Calculations on amorphous In71Ga16Si13 oxide with r2SCAN with HSE06's shift (remark: a learned potential made the glass) yield a real part of the refractive index at 633 nm of 2.006.
With r²SCAN, we obtain for CdGeAsP (space group I212121) (remark: without LO-TO splitting) a top zone-centre optical mode of 355 cm^-1.
Calculations on C₂₀H₂₈Cl₂O₄ (space group P2₁/c, no. 14) with rVV10 yield a theoretical min. direct gap of 3.800 eV.
Calculations on SrLaPt₂Ga₂ (space group P3̄m1, no. 164) with GGA-PBEsol yield a cell volume per atom of 22.8 Å³/atom.
With r²SCAN, we obtain for phenacite-type Ge₃N₄ an electron effective mass m* of 0.27 m0.
Calculations on Fe₆₅P₂₁Zr₈Ga₆ metallic glass with r²SCAN (remark: a learned potential made the glass; this method failed its lab check) yield a vibrational contribution to the thermal conductivity at 300 K of 0.72 W/mK.
With r²SCAN, we obtain for Ga₂GeS₄ (space group Cccm, no. 66) a r2SCAN band gap without spin-orbit coupling of 2.29 eV.
With r2SCAN+rVV10, we obtain for LuMg(111) [Pm3̄m]/La₂Si₂O₇(001) [P2₁/c], fit 2 (remark: this method failed a lab check: work of separation) a work of separation of 2.04 J/m².
Calculations on Co3Ir2 (space group P2/c) with r²SCAN yield a Co 3d partial density of states at the Fermi level per eV per Co atom of 0.79 and an Ir 5d partial density of states at the Fermi level per eV per Ir atom of 0.79.
With r²SCAN, we obtain for NbZnGaAl (space group I-4m2) an optical absorption per unit volume of a small spherical particle in water between 400 and 700 nm of 8.9 μm²/μm³ and an optical absorption per unit volume of a small spherical particle in water between 700 and 1350 nm of 6.5 μm²/μm³.
Calculations on Ba₂ScSbO₆ (space group Fm3̄m, no. 225) with r²SCAN yield an average phonon frequency of the Ba atoms of 112 cm^-1, an average phonon frequency of the Sc atoms of 281 cm^-1, an average phonon frequency of the Sb atoms of 247 cm^-1 and an average phonon frequency of the O atoms of 394 cm^-1.
Calculations on Gd2Ru2O7 (space group Fd-3m) with r²SCAN yield a spacing between the uppermost valence band and the next one of like spin of 0.00 eV.